First-principles data

We ran PBE on Suzuki-type Na₆MnCl₈ and found that its density is 2.18 g/cm³, its energy above competing phases is -2 meV/atom and its cohesive energy is 3.16 eV/atom.

When Co₃F₈ (space group C2/m, No. 12) (transition: Curie) is calculated with r2SCAN+U fit to orders, Monte Carlo, the Curie temperature by the fit to orders is 148 K.

We ran r²SCAN on CaAs (space group P-62m, No. 189) and found that its energy of formation is -1.3 eV/atom.

We ran optB88-vdW on Te-site Bi (Bi_Te) in Ca₃CTe (space group Pm-3m, No. 221) (1 out of 7) (remark: doubtful: it includes the strain energy of another functional's geometry) and found that its substitution energy is 0.7 eV.

When AgTaWO6 (space group Imm2) is calculated with r²SCAN, the electronic permittivity is 4.93, the lowest optical vibration is -145 cm⁻¹ and the highest vibration at Γ, with the longitudinal shift is 976 cm⁻¹.

When B2 cobalt aluminide (space group Pm-3m, No. 221) ((111) biaxial strain, ε = +2.25%) is calculated with LDA, the volume is 11 Å³/atom.

When KLiNiSe₂ (space group I-4m2, No. 119) is calculated with r2SCAN+rVV10, the largest atomic moment is 1.30 μB, the magnetisation is 0.00 T, the size of the spin polarisation at Fermi level is 0.0 % and the lead of parallel spins over the best other order is -20 meV per magnetic atom.

We ran r2SCAN+rVV10 on Ba₂AgBSe₄ (space group C222, No. 21) and found that its energy of formation is -1.2 eV/atom.

We ran PBEsol on GeSi₄ (space group R3m, No. 160) (under uniaxial strain of -1.5% in the [11-20] direction) and found that its energy relative to the unstrained cell is 2.267 meV/atom and its uniaxial stress, positive in tension is -2.359 GPa.

When SrIrO3 (space group Cmcm) is calculated with PBE (remark: doubtful), the density of states within about 0.4 eV of the Fermi level is 0.504 states/eV per atom.

When LuRu (space group Pm-3m) is calculated with PBEsol, the Poisson's ratio (Hill average) is 0.316, the longitudinal speed of sound in a polycrystal is 4.143 km/s, the transverse speed of sound in a polycrystal is 2.151 km/s and the elastic Debye temperature is 274.6 K.

When Th₃ScPb₃Bi (space group Pm-3m, No. 221) is calculated with r²SCAN, the net moment is 0.0 μB/atom.

When a free-standing 2D crystal of rhombohedral antimony telluride (thickness of 2 layers) is calculated with r2SCAN+D4, the cleavage energy is 0.3 J/m2.

We ran HSE06 on Ag3NbS4 (space group P-43m) and found that its calculated least direct gap is 2.89 eV.

We ran PBE0 on SrCa₂WO₆ (space group Pc, No. 7) and found that its calculated least direct gap is 5.66 eV, its calculated band gap with spin-orbit coupling is 5.49 eV and its density is 5.57 g/cm³.

We ran r2SCAN on GaAs, doped with 10^18.05 cm⁻³ Zn, grown at 800 °C with anion share 0.7 and found that its log10 of the holes per cm³ is 17.99, its log10 of the solubility per cm³ is 20.67 and its supersaturation is -1.20 eV.